Calculated properties

r2SCAN meta-GGA gives CaMg2Pt in Pnma a unscreened plasma energy of free electrons of 3.87 eV, a least unscreened plasma energy over polarisations of 3.44 eV, a plasmonic quality −ε1/ε2 at 633 nm of 0.91, a sunlight absorbed by an opaque piece of 32 %, a daylight through a 10 nm film of 37 % and a mean interband ε2 from 800 to 2500 nm of 37.
r2SCAN meta-GGA predicts that Sc2ZnIn3 in Fmmm has a unscreened plasma energy of free electrons of 3.83 eV, a least unscreened plasma energy over polarisations of 3.78 eV, a lowest plasmon of 12.67 eV, a sunlight absorbed by an opaque piece of 44 %, a daylight through a 10 nm film of 23 % and a width of hyperbolic range of 0.00 eV.
r2SCAN meta-GGA predicts that Ti3Mn3SiAs2 in P-62m has a unscreened plasma energy of free electrons of 2.29 eV, a least unscreened plasma energy over polarisations of 1.97 eV, a lowest plasmon of 19.76 eV, a sunlight absorbed by an opaque piece of 47 %, a daylight through a 10 nm film of 25 % and a width of hyperbolic range of 0.00 eV.
r2SCAN meta-GGA predicts that BaLaPt10 in Pmmm has a unscreened plasma energy of free electrons of 4.66 eV, a least unscreened plasma energy over polarisations of 4.04 eV, a plasmonic quality −ε1/ε2 at 633 nm of 0.22, a sunlight absorbed by an opaque piece of 35 %, a daylight through a 10 nm film of 19 % and a width of hyperbolic range of 0.00 eV.
r2SCAN meta-GGA predicts that BaAgSn in P6_3/mmc has a unscreened plasma energy of free electrons of 3.66 eV, a least unscreened plasma energy over polarisations of 1.80 eV, a lowest plasmon of 2.71 eV, a width of clear window above plasmon of 0.00 eV, a plasmonic quality −ε1/ε2 at 633 nm of 0.66 and a sunlight absorbed by an opaque piece of 47 %.
r2SCAN meta-GGA predicts that CaZn13 in Fm-3c has a unscreened plasma energy of free electrons of 3.67 eV, a plasmonic quality −ε1/ε2 at 633 nm of 0.16, a sunlight absorbed by an opaque piece of 31 %, a daylight through a 10 nm film of 9 % and a mean interband ε2 from 800 to 2500 nm of 53.
r2SCAN meta-GGA gives Mg8Ir in I4/mmm a unscreened plasma energy of free electrons of 5.33 eV, a least unscreened plasma energy over polarisations of 5.08 eV, a lowest plasmon of 12.62 eV, a plasmonic quality −ε1/ε2 at 633 nm of 0.67, a sunlight absorbed by an opaque piece of 26 % and a daylight through a 10 nm film of 19 %.
r2SCAN meta-GGA predicts that NiAs-type NbS in P6_3/mmc has a unscreened plasma energy of free electrons of 6.33 eV, a least unscreened plasma energy over polarisations of 6.10 eV, a lowest plasmon of 22.60 eV, a plasmonic quality −ε1/ε2 at 633 nm of 0.29, a sunlight absorbed by an opaque piece of 32 % and a daylight through a 10 nm film of 22 %.